- ZrTiRu2Te2 [P-4m2], temperature: 300: Boltzmann equation in PET-MAD, on a structure that the potential relaxed and DFT didn't average lattice thermal conductivity at 300 K from the Boltzmann transport equation with a machine-learned potential 11.10 W/(m·K), κL along the highest-κL direction (BTE, MLIP, 300 K) 11.89 W/(m·K), LTC in the most thermally resistive direction at 300 K from the phonon Boltzmann equation with MLIP force constants 9.53 W/(m·K), ratio of largest to smallest principal lattice thermal conductivity at 300 K from the phonon Boltzmann equation with a machine-learnt potential 1.25, directionally averaged lattice thermal conductivity κL of the isotopically pure crystal at 300 K from the phonon BTE with an ML potential 11.59 W/(m·K), mode-averaged relative phonon linewidth ⟨Γ/ω⟩ (MLFF + BTE, 300 K) 0.50 %
- LaMg2NbN4 [P3121], temperature: 300: Boltzmann equation in PET-MAD, on a structure that the potential relaxed and DFT didn't average lattice thermal conductivity at 300 K from the Boltzmann transport equation with a machine-learned potential 2.42 W/(m·K), κL along the highest-κL direction (BTE, MLIP, 300 K) 2.91 W/(m·K), LTC in the most thermally resistive direction at 300 K from the phonon Boltzmann equation with MLIP force constants 2.17 W/(m·K), ratio of largest to smallest principal lattice thermal conductivity at 300 K from the phonon Boltzmann equation with a machine-learnt potential 1.34, directionally averaged lattice thermal conductivity κL of the isotopically pure crystal at 300 K from the phonon BTE with an ML potential 2.45 W/(m·K), mode-averaged relative phonon linewidth ⟨Γ/ω⟩ (MLFF + BTE, 300 K) 2.45 %